Task: estimate the r2SCAN+rVV10 result for CdBeTe$_{2}$ (Pna2$_{1}$, no. 33) (at 600 kelvin).
Answer: κ$_{ph}$ 2.6 W/m·K, lattice thermal conductivity κ$_{pure}$ of isotopically pure material 2.6 W/m·K, lattice thermal conductivity including grain-boundary scattering (100 nm grains) 1.4 W/m·K, thermal diffusivity α (lattice only) 1.8 mm²/s, ρc_v 1.45 MJ/(m³ K) and heat-capacity-weighted anharmonic phonon linewidth as a percentage of frequency 2.2

Task: estimate the r2SCAN+rVV10 result for VSe$_{5}$ (Cmcm, no. 63) (at 600 kelvin) (remark: metallic, and in good metals electrons carry most of the heat; the lattice part leaves out scattering by electrons, so may be too high).
Answer: κ$_{ph}$ 2.2 W/m·K, lattice thermal conductivity κ$_{pure}$ of isotopically pure material 2.2 W/m·K, lattice thermal conductivity including grain-boundary scattering (100 nm grains) 1.9 W/m·K, thermal diffusivity α (lattice only) 1.3 mm²/s, ρc_v 1.71 MJ/(m³ K) and heat-capacity-weighted anharmonic phonon linewidth as a percentage of frequency 4.1

Q: What does r2SCAN give for RhRuF$_{6}$ (R-3, no. 148) (at 300 kelvin)?
A: The κ$_{L}$,a is 18 W/m·K, the lattice thermal conductivity along the b axis is 18 W/m·K and the lattice thermal conductivity along the c axis is 27 W/m·K.

Task: estimate the r2SCAN+U result for MgFe2O5 (Cmcm) (at 300 K).
Answer: κ$_{L}$,a 6.0 W/m·K, lattice thermal conductivity along the b axis 7.7 W/m·K and lattice thermal conductivity along the c axis 8.4 W/m·K

Q: What does r2SCAN give for Lu2GeO5 (Pnma) (at 300 K)?
A: The κ$_{L}$,a is 7.3 W/m·K, the lattice thermal conductivity along the b axis is 12 W/m·K and the lattice thermal conductivity along the c axis is 7.5 W/m·K.

Q: What does r2SCAN give for SrScIrO$_{6}$ (P312, no. 149) (at 300 kelvin) (remark: metallic, and in good metals electrons carry most of the heat; the lattice part leaves out scattering by electrons, so may be too high)?
A: The κ$_{ph}$ is 3.1 W/m·K, the lattice thermal conductivity κ$_{pure}$ of isotopically pure material is 3.1 W/m·K, the lattice thermal conductivity including grain-boundary scattering (100 nm grains) is 2.3 W/m·K, the thermal diffusivity α (lattice only) is 1.4 mm²/s, the ρc_v is 2.26 MJ/(m³ K) and the heat-capacity-weighted anharmonic phonon linewidth as a percentage of frequency is 2.3.

Task: estimate the r2SCAN result for PdGaTeO$_{6}$ (C2/c, no. 15) (at 600 kelvin).
Answer: κ$_{ph}$ 5.9 W/m·K, lattice thermal conductivity κ$_{pure}$ of isotopically pure material 5.9 W/m·K, lattice thermal conductivity including grain-boundary scattering (100 nm grains) 4.4 W/m·K, thermal diffusivity α (lattice only) 1.7 mm²/s, ρc_v 3.46 MJ/(m³ K) and heat-capacity-weighted anharmonic phonon linewidth as a percentage of frequency 2.6

Task: estimate the r2SCAN result for Cr2S3 (P-31c) (at 600 K).
Answer: κ$_{L}$,a 7.1 W/m·K, lattice thermal conductivity along the b axis 7.1 W/m·K and lattice thermal conductivity along the c axis 4.8 W/m·K

Task: estimate the r2SCAN result for Mg$_{3}$MoO$_{6}$ (R-3, no. 148) (at 300 kelvin).
Answer: κ$_{L}$,a 3.4 W/m·K, lattice thermal conductivity along the b axis 3.4 W/m·K and lattice thermal conductivity along the c axis 3.0 W/m·K

Q: What does r2SCAN+rVV10 give for Tl$_{3}$Sc$_{3}$PaS$_{8}$ (R-3m, no. 166) (at 600 kelvin)?
A: The κ$_{L}$,a is 0.85 W/m·K, the lattice thermal conductivity along the b axis is 0.85 W/m·K and the lattice thermal conductivity along the c axis is 0.36 W/m·K.

Q: What does r2SCAN+rVV10 give for Ga$_{2}$SiTe (I-42d, no. 122) (at 600 kelvin)?
A: The κ$_{L}$,a is 5.8 W/m·K, the lattice thermal conductivity along the b axis is 5.8 W/m·K and the lattice thermal conductivity along the c axis is 5.1 W/m·K.

Task: estimate the r2SCAN result for YZnPO (R-3m) (at 600 K).
Answer: κ$_{ph}$ 4.0 W/m·K, lattice thermal conductivity κ$_{pure}$ of isotopically pure material 4.1 W/m·K, lattice thermal conductivity including grain-boundary scattering (100 nm grains) 2.8 W/m·K, thermal diffusivity α (lattice only) 1.7 mm²/s, ρc_v 2.43 MJ/(m³ K) and heat-capacity-weighted anharmonic phonon linewidth as a percentage of frequency 4.5